First-principles data

RPA@r²SCAN gives hexagonal ScB2N3 (P63/m) a formation energy per atom of -1.04 eV per atom. r²SCAN predicts that monoclinic MgNi11 (C2/m) has a saturation magnetization of 0.63 T and a spin polarization of the density of states at the Fermi level of -66 %. r²SCAN predicts that HgBeTe2 (I-42d) has a n (E ⊥ c) of 3.130 and a n (E ∥ c) of 2.964. r²SCAN with HSE06 band edges predicts that a native nitrogen interstitial (N_i) in trigonal Ba3P6O6N8 (P-3) (in equilibrium with the phases into which the crystal would decompose) (remark: further charges may be stable) has a formation energy at the VBM for charge state +1 of 3.69 eV, a formation energy at the VBM for charge state 0 of 5.60 eV, a formation energy at the VBM for charge state -1 of 7.33 eV and a formation energy at the VBM for charge state -2 of 9.29 eV. r²SCAN+U gives Na5UO5 (C2/m) a U-site μ_spin magnitude (incl. SOC) of 0.84 μ_B. r²SCAN gives the (10-10) surface of DyPtP (P-6m2) (ending in Dy over Pt) a vacuum work function of 3.10 eV. r²SCAN + spin-orbit coupling gives free carriers (electrons) in trigonal LaPdSbO6 (P-31c) a Seebeck coefficient S at T = 600 K and doping concentration 1e+18 cm⁻³ of -780 μV K⁻¹, a Seebeck coefficient S at T = 600 K and doping concentration 1e+19 cm⁻³ of -582 μV K⁻¹, a Seebeck coefficient S at T = 600 K and doping concentration 1e+20 cm⁻³ of -383 μV K⁻¹ and a Seebeck coefficient S at T = 600 K and doping concentration 1e+21 cm⁻³ of -183 μV K⁻¹. r²SCAN gives trigonal Ca3Au4Zn2In2 (P-3m1) a width of the hyperbolic region of 0.00 eV and an absorptive part ε_2 of the interband dielectric function averaged from 800 to 2500 nm of 32. r²SCAN+rVV10 predicts that monolayer MoS2 on graphite has an unrelaxed work of separation W_sep of 0.337 J m⁻², an interlayer spacing at the contact of 3.392 Å, a work function Φ of the contact of 4.316 eV and an E_vac(with sheet) − E_vac(without sheet) of 0.271 eV. r²SCAN+rVV10 predicts that monoclinic Se (C2/c) has a splitting of the top two valence bands of 0.84 eV. r²SCAN gives KNaMg2Si4O10F2 (C2/m) (at 600 K) a median velocity of phonons carrying heat along the best-conducting direction of 3.4 km/s and a median relaxation time of heat-carrying phonons along the highest-κ direction of 0.85 ps. r²SCAN gives Sr5Ag2O8 (Immm) a net magnetization of 0.00 Bohr magnetons per atom.